Simulation summary

[r2SCAN] ScZrCu2 (Cmcm): energy above the convex hull = 35 meV atom⁻¹, cohesive energy per atom = 4.56 eV per atom, total DOS at the Fermi energy = 0.61 per eV per atom, unenhanced Sommerfeld coefficient γ = 5.76 mJ/(mol K²), density = 6.34 g cm⁻³
[r2SCAN] NdPdAs (P63/mmc): energy above the convex hull = 0.0 meV atom⁻¹, total DOS at the Fermi energy = 0.28 per eV per atom, unenhanced Sommerfeld coefficient γ = 1.95 mJ/(mol K²), density = 8.39 g cm⁻³
[r2SCAN] Ca₃Au₂ (#148): energy above the convex hull = 0.0 meV atom⁻¹, cohesive energy per atom = 3.37 eV per atom, total DOS at the Fermi energy = 0.53 per eV per atom, unenhanced Sommerfeld coefficient γ = 6.25 mJ/(mol K²), density = 6.17 g cm⁻³, formation energy E_f calculated with spin–orbit coupling (SOC) = -0.761 eV per atom
[r2SCAN] Rh₂FeIn (#225): energy above the convex hull = 18 meV atom⁻¹, cohesive energy per atom = 4.84 eV per atom, total DOS at the Fermi energy = 1.02 per eV per atom, unenhanced Sommerfeld coefficient γ = 9.60 mJ/(mol K²), density = 10.46 g cm⁻³